DFT results

Within r2SCAN, magnesium carbonate in P321, No. 150 (remark: signs depend on the cell's orientation) is found to have a d11 coefficient of 0.5 pC/N and a d14 coefficient of -0.2 pC/N.
HfZrO in P21/c was studied in r2SCAN, where its ρ × λ (worst axis) equals 37.8 ×10⁻¹⁶ Ω m².
Within rVV10, ordered AuBr0.5I0.5 in P-42_1m, No. 113 is found to have a CBM effective mass of 0.53 m0.
Within r2SCAN, Si on Al's site in amorphous HfAl2O5 (mean over sites, Fermi level at the valence band's top, against Si and fcc Al) (remark: the same calculation in HSE06 failed its lab check; a learned potential made the glass) is found to have a formation energy in charge state +1 of -1.20 eV, a formation energy in charge state 0 of 2.83 eV and a formation energy in charge state -1 of 6.28 eV.
Tb2CuS2O12H4 in P2_1/c, No. 14 was studied in r2SCAN, where its rms vibrational amplitude of O in the a direction at 298 K equals 0.098 Å, its root-mean-square displacement of oxygen atoms along b at 298 K equals 0.106 Å and its root mean square atomic displacement (O, ∥ c, 298 K) equals 0.102 Å.
Within r2SCAN, PuBa2Rb3O6 in C2/m, No. 12 is found to have a mh* along b of 4.9 m0, a valence-band hole effective mass at an angle of 7° to the reciprocal axis a* of 9.0 m0 and a hole eff. mass (7° from c) of 31 m0.
SrRa4Te5 in R-3m, No. 166 was studied in HSE06, where its theoretical Eg (direct) equals 2.893 eV.
Bi3RbS5 in Pnma, No. 62 (at 300 K) was studied in r2SCAN+rVV10, where its percentage ratio of third-order to harmonic forces under classical thermal sampling equals 20, its Γ_4ph as a percentage of Γ_total for heat-carrying phonons equals 14 and its coherence contribution to lattice thermal conductivity in percent equals 33.
Within r2SCAN+U, WCoSrO6 in C2, No. 5 is found to have a principal component of the electric field gradient at the strontium site of -4.07 ×10²¹ V/m², an EFG asymmetry parameter η at the Sr site of 0.01, a magnitude of e²qQ/h at the Sr site of 30.0 MHz, a highest Sr NQR frequency of 5.01 MHz, a principal component of the electric field gradient at the cobalt site of -15.2 ×10²¹ V/m² and an EFG asymmetry parameter η at the Co site of 0.21.
Pt4VSi5 in P3m1, No. 156 was studied in HSE06, where its V/N equals 15.9 Å³ per atom.
Within r2SCAN+SOC, electron transport in Sn3PO4F3 in R3, No. 146 is found to have a Seebeck coefficient (1e+18 cm⁻³ doping, 300 K) of -684 μV/K, a Seebeck coefficient (1e+19 cm⁻³ doping, 300 K) of -486 μV/K, a Seebeck coefficient (1e+20 cm⁻³ doping, 300 K) of -291 μV/K and a Seebeck coefficient (1e+21 cm⁻³ doping, 300 K) of -118 μV/K.
AgPtMg3 in Cmcm, No. 63 was studied in r2SCAN, where its unscreened free-carrier plasma energy ħω_p equals 6.66 eV, its minimum unscreened plasma energy over polarizations equals 5.93 eV, its energy of the lowest-lying plasmon equals 8.34 eV, its localised surface plasmon Q factor (−ε1/ε2) for 633 nm light equals 1.0, its solar absorptance of an opaque sample equals 23 % and its visible light transmittance of a 10 nm film equals 31 %.
Within r2SCAN+SOC, valence-band holes in monazite-type calcium selenate (remark: The holes are so heavy that they may hop rather than move in bands, which the calculation assumes) is found to have a Seebeck coefficient (1e+18 cm⁻³ doping, 600 K) of 826 μV/K, a Seebeck coefficient (1e+19 cm⁻³ doping, 600 K) of 628 μV/K, a Seebeck coefficient (1e+20 cm⁻³ doping, 600 K) of 429 μV/K and a Seebeck coefficient (1e+21 cm⁻³ doping, 600 K) of 232 μV/K.
Within r2SCAN, Zn6Au3Ag in P2_1/m, No. 11 is found to have a silver 4d occupation number per atom of 9.9, a centre of gravity of the occupied Ag 4d states with respect to the Fermi energy of -5.39 eV, a gold 5d occupation number per atom of 9.8, a centre of gravity of the occupied Au 5d states with respect to the Fermi energy of -5.18 eV, a zinc 3d occupation number per atom of 10 and a centre of gravity of the occupied Zn 3d states with respect to the Fermi energy of -7.88 eV.
Within r2SCAN with independent particles and HSE06's gap, where absorption reaches 1 per μm, aluminium oxide in Pbcn, No. 60 is found to have a photon energy at α = 1 × 10⁴ cm⁻¹ of 7.62 eV.
Ba6SbI5 in C2/m was studied in r2SCAN+rVV10, where its DOS at EF equals 0.53 per eV per atom.